| Compound | Space group | System | Method | Remark | Result |
|---|---|---|---|---|---|
| Pb2(SeO4)F2 | C2/c | - | r²SCAN | - | electron polaron coupling constant α 5.33; polaron binding energy for electrons 205 meV; hole polaron coupling constant (Froehlich alpha) 6.30; effective longitudinal optical phonon frequency 35 meV |
| Sr<sub>8</sub>RhAg<sub>2</sub> | C2/m | - | r2SCAN+rVV10 | - | ρ 3.56 g/cm3 |
| Sn<sub>6</sub>TeSe<sub>2</sub>S<sub>3</sub> | C2/m | - | r2SCAN+rVV10 | - | orbital-resolved DOS at E<sub>F</sub> for Sn 5s (eV⁻¹ per Sn atom) 0.011; orbital-resolved DOS at E<sub>F</sub> for Sn 5p (eV⁻¹ per Sn atom) 0.029; orbital-resolved DOS at E<sub>F</sub> for Te 5s (eV⁻¹ per Te atom) 0.005; orbital-resolved DOS at E<sub>F</sub> for Te 5p (eV⁻¹ per Te atom) 0.029; orbital-resolved DOS at E<sub>F</sub> for Se 4p (eV⁻¹ per Se atom) 0.014; orbital-resolved DOS at E<sub>F</sub> for S 3p (eV⁻¹ per S atom) 0.017 |
| Ba<sub>4</sub>AgAuO<sub>6</sub> | Cmcm | antisite Au on the Ba sublattice (AuBa), site 8g at 0.15 0.93 0.25 | r2SCAN with HSE06 band edges | further charges may be stable | (+1/0) charge transition level above the VBM 0.32 eV; (+1/0) charge transition level below the CBM 2.74 eV; (0/-1) charge transition level above the VBM 0.81 eV; (0/-1) charge transition level below the CBM 2.26 eV; (-1/-3) charge transition level above the VBM 2.49 eV; (-1/-3) charge transition level below the CBM 0.57 eV |